r²SCAN+U+rVV10 run on Cs2MgNiCl6 (P-3m1, No. 164) finished: convex hull distance ΔE_hull = 0.0 meV atom⁻¹, crystal density = 3.51 g/cm^3
r²SCAN+rVV10 with HSE06 band edges run on HfS3/HfS2 vdW heterojunction finished: electron barrier from HfS2 into HfS3 = 0.231 eV